Calculated properties

ZnVF6 (P-1, no. 2) by r²SCAN+U => elastic tensor component C45 0.6 GPa, elastic tensor component C46 3.3 GPa, elastic tensor component C56 -8.1 GPa
Ta2Co3Au2 (R-3m, no. 166) by r²SCAN => elastic tensor component C11 282 GPa, elastic tensor component C12 159 GPa, elastic tensor component C13 104 GPa, elastic tensor component C33 279 GPa, elastic tensor component C44 56.5 GPa, elastic tensor component C14 6.2 GPa